Calculated properties

DFT-r2SCAN gives SrSb2Te4 [P21/m] (no spin) a formation energy of -0.62 eV/atom.

DFT-r2SCAN gives Sr2CuO2F [R-3m] a formation energy of -2.62 eV/atom.

r²SCAN+D3(BJ) gives BaSrAs4F16 [C2/m] a formation energy of -2.75 eV/atom.

DFT-r2SCAN gives Au3Cu4 [Immm] a formation energy of -0.05 eV/atom.

optB86b-vdW gives InAu8 [I4/mmm] (remark: doubtful: it includes the strain energy of another functional's geometry) a formation energy of -0.05 eV/atom.

r²SCAN+rVV10 predicts that C8H10Cl6Mo2O5S [P-1] has a formation energy of -0.65 eV/atom.

r²SCAN+SOC gives SrMgAu2In2 [P-3m1] a formation energy of -0.60 eV/atom.

DFT-r2SCAN predicts that a random alloy of (CuxAu1−x)2O (x = 0.875) [Pn-3m] has a formation energy of -0.42 eV/atom.

AM05 gives MoTaGe2Si2 [Amm2] a formation energy of -0.40 eV/atom.

DFT-r2SCAN gives GaY4Se3 [Cmmm] a formation energy of -1.75 eV/atom.

rev-vdW-DF2 predicts that HoNiSb [F-43m] has a formation energy of -0.93 eV/atom.

DFT-r2SCAN predicts that a random alloy of MnCoxNi1−xSi (x = 0.5) [Pnma] has a formation energy of -0.48 eV/atom.

AM05 gives SnCdCu2SeSTe2 [Cm] (remark: doubtful: it includes the strain energy of another functional's geometry) a formation energy of -0.24 eV/atom.

DFT-r2SCAN gives Zr2HfScN [P4/mmm] a formation energy of -0.76 eV/atom.

r²SCAN+rVV10 predicts that Na3Tl3GeI8 [R-3m] has a formation energy of -0.91 eV/atom.

rVV10 predicts that CuPt5 [Cmmm] (remark: doubtful: it includes the strain energy of another functional's geometry) has a formation energy of -0.05 eV/atom.

r²SCAN+rVV10 predicts that Sn2Pb3GeTe6 [C2/m] has a formation energy of -0.33 eV/atom.

DFT-r2SCAN predicts that Ba2NiRhSn4 [Amm2] has a formation energy of -0.61 eV/atom.

DFT-HSE06 gives 2H-silver gallium oxide a formation energy of -1.32 eV/atom.

DFT-r2SCAN predicts that Sc2Ir [Pnma] has a formation energy of -0.83 eV/atom.

DFT-r2SCAN gives SrGe2 [Pnma] a formation energy of -0.56 eV/atom.

DFT-r2SCAN predicts that MgCu6OF11 [P1] has a formation energy of -1.92 eV/atom.

DFT-r2SCAN gives Y3IrIn3Si2 [P-62m] a formation energy of -0.77 eV/atom.

r²SCAN+U+rVV10 gives VSn2RbBr8 [P-1] a formation energy of -1.10 eV/atom.